First-principles data

Crystal	Space group	Theory	Remark	Unit cell volume (Z = 4) [Å³]	Volume per atom [Å³]
CdBr3 (cadmium bromide)	C2, No. 5	PET-OMat-S (machine-learned potential)	doubtful: it relaxed to a cell whose proportions differ from the given one's by over 8%	696.8	43.55